According to PBE, CuGa2O4 (Fd-3m) (remark: not the ground state) has a unit-cell volume (Z = 8) of 602.3 Å³. At the rev-vdW-DF2 level, FeCo3 (Pmm2) shows a volume of the unit cell of 43.05 Å³, a number of formula units Z of 1 and a volume per atom of 10.76 Å³.